- Cs3SrNp2O9 (P3m1): r2SCAN+U energy above the hull (EAH) 83 meV/atom, volumetric mass density 6.87 g/cm3
- Te2O3F2 (P-1), N_O center, site 2i at 0.39 0.15 0.07: r2SCAN+rVV10 with HSE06 band edges (remark: further charges may be stable) ZPL position for electron capture by a center of charge 0 3.18 eV, Franck–Condon shift for electron capture at charge 0 1.23 eV, average phonon energy for electron capture in charge state 0 47 meV, lower limit of the Huang-Rhys parameter for electron capture at q = 0 26.3, classical energy barrier to non-radiative electron capture by the defect in charge state 0 0.77 eV, vertical emission energy for radiative electron capture by the 0 state 1.95 eV
- PtGeSe(010)/cubic CdS(100): r2SCAN+rVV10 work of separation W_sep 0.60 J m-2, shortest distance across the interface 2.95 Å, interface dipole 0.23 eV
- BaSrTc2O6 (P4/mmm): HSE06 computed Eg 2.86 eV
- La8Si5As (I-4): r2SCAN computed Eg 0.00 eV
- TiW3 (Fm-3m), at 300 K: r2SCAN phonon frequency below which 50% of the heat is carried 83 1/cm, phonon frequency below which 90% of the heat is carried 132 1/cm
- elemental phosphorus (P) (Pmna): r2SCAN+rVV10 interband part of Im ε(ω) at a photon energy of 3 eV 5.9, interband part of Im ε(ω) at a photon energy of 5 eV 17
- Cs2Cd3Te4 (Ibam), on the r2SCAN+rVV10 structure: PBE0 computed Eg 3.12 eV [expt.: band gap 2.45 eV (single crystal, direct, undoped)]
- Ti4ON3 (Pm-3m), dilute Hf_Ti center: r2SCAN (remark: with a chemical potential of -1.0 eV for the replaced atom) impurity solution energy relative to its pure element -0.69 eV
- MnAl2Te4 (I-42m), (101) surface plane, Te-terminated, with Al beneath, from the bulk band edges: HSE06 conduction band minimum below the vacuum level 4.10 eV
- RbHP2O6 (C2/c): r2SCAN shifted to the HSE06 gap 589 nm refractive index for polarization 19° off the c-axis 1.50, refractive index along the b axis at 589 nm 1.51, n(589 nm) at 34° from the a axis 1.57
- Ag4Au5 (I4/mmm): r2SCAN Ag 4d partial density of states at the Fermi level per eV per Ag atom 0.042, Au 5d partial density of states at the Fermi level per eV per Au atom 0.085
- PdIrSe4 (P2/m): r2SCAN+rVV10 plasma frequency ωp 3.49 eV, root mean square (RMS) electron velocity on the Fermi surface 5.77 ×10⁵ m/s, product of electrical resistivity ρ and carrier mean free path λ 24.7 ×10⁻¹⁶ Ω m², plasma frequency along the direction where it is lowest 2.52 eV, highest plasma frequency ωp in any direction 4.28 eV, electrical resistivity times electron mean free path (ρ·λ) for transport along the best axis 18.6 ×10⁻¹⁶ Ω m²
- TlIn5S6 (P21/m): r2SCAN+rVV10 lattice thermal conductivity κa at room temperature from r2SCAN BTE calculations 0.53 W m⁻¹ K⁻¹, r2SCAN lattice thermal conductivity κL in the b direction at room temperature from the phonon Boltzmann equation 0.96 W m⁻¹ K⁻¹, c-axis lattice thermal conductivity at room temperature from the Boltzmann transport equation with r2SCAN 0.39 W m⁻¹ K⁻¹, phonon mean free path at 50% cumulative lattice thermal conductivity at room temperature (BTE, r2SCAN) 4.2 nm, r2SCAN-BTE orientationally averaged lattice thermal conductivity at room temperature in the isotopically pure limit 0.62 W m⁻¹ K⁻¹, r2SCAN BTE 4ph share of heat-carrying phonon scattering at room temperature 22.0 %
- C6H6AgBF4N4 (Pc), electrons: r2SCAN+SOC largest ratio of power factor to scattering time at room temperature 11 ×10¹⁰ W/(m K² s), largest ratio of power factor to scattering time at 600 K 17 ×10¹⁰ W/(m K² s), largest ratio of power factor to scattering time at 900 K 19 ×10¹⁰ W/(m K² s)
- SrZrV2O8 (P-3m1): r2SCAN energy above the hull (EAH) 18 meV/atom, cohesive energy 6.34 eV atom⁻¹, volumetric mass density 3.61 g/cm3